First-principles data

r2SCAN+U predicts that CsCoF4 [P4/mmm, no. 123] has a density of 4.52 g/cc and a decomposition energy (negative if stable) of 7 meV/atom.
r2SCAN+rVV10 predicts that Cu2HgTeI2 [Cmc21, no. 36] has a density of 6.65 g/cc, a decomposition energy (negative if stable) of 34 meV/atom and a cohesive energy of 2.58 eV atom⁻¹.
r²SCAN predicts that Na3AsS4 [Pmn21, no. 31] has a density of 2.36 g/cc and a cohesive energy of 3.14 eV atom⁻¹.
r2SCAN+rVV10 predicts that Na2PtBe [P63/mmc, no. 194] has a density of 4.50 g/cc, a decomposition energy (negative if stable) of 199 meV/atom, a cohesive energy of 3.24 eV atom⁻¹ and a total DOS at the Fermi energy of 0.22 per eV per atom.